At the AMSET (r²SCAN's bands fitted to HSE06's, with spin-orbit coupling) level, defect chalcopyrite ZnGa$_{2}$Se$_{4}$ (temperature: 300, bands: hse06, carriers: holes, doping: 19) shows an inverse hole lifetime due to polar phonons in the impurity-free crystal at 300 K of 59.0 per ps and an AMSET-predicted Seebeck coefficient α at n$_{h}$ = 10¹⁹ cm⁻³ and T = 300 K of 325 μV/K.